formula & symmetry & method & result \\
\hline
YScNiZn & F-43m, #216 & r2SCAN & rigidity modulus 26.0 GPa; E-modulus 70.8 GPa; Poisson's ratio ν 0.36; crystallographic density D_x 5.66 g/cc; bulk modulus under hydrostatic loading 84.6 GPa; universal anisotropy index A^U 0.39 \\
HgAsP & R3m, #160 & r2SCAN and r2SCAN+rVV10 & static k value 14 \\
Sc2OSe2 & C2/m & r2SCAN & heat capacity per unit mass at constant volume and 298 K 0.418 kJ/(kg K) \\
BaNd2FeS5 & I4/mcm, #140 & r2SCAN & electric field gradient V_zz at Ba -3.97 ×10²¹ V/m²; asymmetry parameter of the electric field gradient at Ba 0.00; magnitude of e²qQ/h at the Ba site 22.7 MHz; highest Ba NQR frequency 11.3 MHz; electric field gradient V_zz at Fe -4.46 ×10²¹ V/m²; asymmetry parameter of the electric field gradient at Fe 0.00 \\